Calculated properties

Ti2SiO6 (space group C2) | DFT (r2SCAN) | average distance d_avg from Si to the 4 nearest atoms: 1.625 Å | average distance d_avg from Ti to the 4 nearest atoms: 1.812 Å